First-principles data

DFT-r2SCAN predicts that chalcopyrite-type zinc silicon phosphide has a highest polar LO phonon frequency of 511 cm^-1.
DFT-r2SCAN gives LaSc3S6 (space group P21/m) a highest polar LO phonon frequency of 392 cm^-1.
DFT-r2SCAN predicts that LiGaCl₃ (space group Pnma, No. 62) has a highest polar LO phonon frequency of 367 cm^-1.
r2SCAN and r2SCAN+rVV10 gives Cs₃Mg₂Cl₇ (space group I4/mmm, No. 139) a highest polar LO phonon frequency of 312 cm^-1.
r2SCAN and r2SCAN+rVV10 predicts that Ba₆PtS₅ (space group C2/m, No. 12) has a highest polar LO phonon frequency of 249 cm^-1.
DFT-r2SCAN gives Pb₂(BO₃)F (space group P6₃/m, No. 176) a highest polar LO phonon frequency of 1343 cm^-1.
r2SCAN and PBEsol+U gives orthorhombic MnSb₂S₄ a highest polar LO phonon frequency of 352 cm^-1.
DFT-r2SCAN predicts that bixbyite lanthanum oxide has a highest polar LO phonon frequency of 538 cm^-1.